HoIrSi in Pnma, #62 | DFT-PBE | cell volume V (Z = 4): 214.3 Å³
LiSnAs in P3m1, #156 | DFT (LDA) | unit cell volume (3 atoms): 66.69 Å³
CaBeSiO$_{4}$ in I$\bar{4}$, #82 | r2SCAN+rVV10 | unit cell volume: 158.6 Å³ | number of formula units Z: 2
BiSbSeTe$_{2}$ in Pm, #6 | r2SCAN+D3(BJ) | cell volume: 321.0 Å³ | number of atoms in the cell: 10
Mg$_{5}$Zn$_{4}$ in I4/mmm, #139 | r2SCAN+D3(BJ)-ATM | volume of the unit cell: 316.9 Å³ | number of formula units Z: 2
Ho$_{6}$OsO$_{12}$ in R$\bar{3}$, #148 | DFT (r2SCAN) | unit cell volume (hexagonal axes): 754.7 Å³ | number of atoms in the cell: 57
AgSbSe in C2/m, #12 | PET-OMat-S (machine-learned potential) | volume of the conventional unit cell (Z = 4): 319.9 Å³ | volume per atom: 26.66 Å³
MgTl$_{2}$SiTe$_{4}$ in I$\bar{4}$2m, #121 | DFT (r2SCAN) | conventional cell volume: 519.0 Å³ | number of atoms in the cell: 16
NiSn2 in Fm-3m | DFT (r2SCAN) | unit cell volume: 241.8 Å³ | number of atoms in the cell: 12 | volume per atom: 20.15 Å³
SrTl in Pm-3m | DFT (r2SCAN) | volume of the conventional unit cell (Z = 1): 67.37 Å³ | volume per atom: 33.68 Å³
FeB-type TiSi in Pnma | DFT (r2SCAN) | cell volume V: 117.9 Å³ | number of atoms in the cell: 8 | volume per atom: 14.74 Å³
AlZr3N4 in Pm-3m | r2SCAN+rVV10 | volume of the unit cell: 91.76 Å³ | number of formula units Z: 1
Nb$_{6}$CuAg$_{3}$ in Amm2, #38 | hybrid DFT (HSE06) | conventional cell volume (Z = 2): 343.6 Å³ | volume per atom: 17.18 Å³
ZnAsS in Pmn2$_{1}$, #31 | DFT (r2SCAN) | unit cell volume (Z = 2): 113.4 Å³ | volume per atom: 18.89 Å³
CaNiBi in F$\bar{4}$3m, #216 | DFT (r2SCAN) | volume of the unit cell: 278.2 Å³ | number of formula units Z: 4
AuAg in Pmma, #51 | EAM (force field) | volume of the unit cell: 67.42 Å³ | number of formula units Z: 2 | volume per atom: 16.85 Å³
Sn2Ge5Si5 in Pm | MACE-MPA-0 (machine-learned potential) | cell volume: 287.0 Å³ | number of formula units Z: 1 | volume per atom: 23.91 Å³
Na$_{3}$FeO$_{3}$ in P2$_{1}$/c, #14 | DFT (r2SCAN) | volume of the unit cell: 375.2 Å³ | number of formula units Z: 4
Ba2SnMo2N4 in Pmc21 | DFT (r2SCAN) | unit-cell volume (18 atoms): 353.7 Å³
ZrTi$_{3}$Mo$_{6}$Cr$_{2}$ in R3m, #160 | DFT (r2SCAN) | unit cell volume (hexagonal axes): 586.1 Å³ | number of formula units Z: 3 | volume per atom: 16.28 Å³
GeSnTe$_{2}$ in P4/mmm, #123 | GAM | unit cell volume (4 atoms): 133.1 Å³ | volume per atom: 33.27 Å³
CsAg$_{2}$BiS$_{3}$ in P2$_{1}$/c, #14 | r2SCAN+rVV10 | volume of the unit cell: 733.0 Å³ | number of atoms in the cell: 28
rock-salt CdS in Fm-3m | DFT (LDA) | conventional cell volume: 152.5 Å³ | number of atoms in the cell: 8
InTa$_{2}$S$_{4}$ in Pmm2, #25 | r2SCAN+rVV10 | conventional cell volume: 150.4 Å³ | number of atoms in the cell: 7 | volume per atom: 21.49 Å³
SrZn$_{2}$N$_{2}$ in P$\bar{3}$m1, #164 | DFT-PBEsol | conventional cell volume: 66.26 Å³ | number of formula units Z: 1
Nb$_{14}$VMo in P4/mmm, #123 | DFT (r2SCAN) | unit cell volume: 282.2 Å³ | number of formula units Z: 1
Ge3S3Se2Te in P3m1 | rVV10 | unit cell volume: 207.1 Å³ | number of atoms in the cell: 9 | volume per atom: 23.01 Å³
YGa$_{2}$Ge$_{2}$ in R$\bar{3}$m, #166 | DFT (r2SCAN) | cell volume (hexagonal axes): 646.2 Å³ | number of atoms in the cell: 30 | volume per atom: 21.54 Å³
vysotskite (PdS) | DFT-PBE | unit-cell volume (Z = 8): 283.0 Å³
Li$_{6}$Ac$_{2}$AsP$_{3}$ in Cm, #8 | hybrid DFT (HSE06) | cell volume (24 atoms): 461.1 Å³
Sr$_{2}$Co$_{3}$O$_{3}$S$_{2}$ in Pbam, #55 | PET-OMat-S (machine-learned potential) (remark: not the ground state) | volume of the unit cell: 300.5 Å³ | number of formula units Z: 2
mitrofanovite Pt3Te4 in R-3m | r2SCAN+rVV10 | unit cell volume (hexagonal axes, 21 atoms): 492.5 Å³